DFT results

[DFT-HSE06] monoclinic AlB₈InP₆Sb₄ in Pm (remark: doubtful: it includes the strain energy of another functional's geometry): E_mix (ref. InB₄P₃Sb₂ and AlB₄P₃Sb₂, both R3m) = -2.727 meV per atom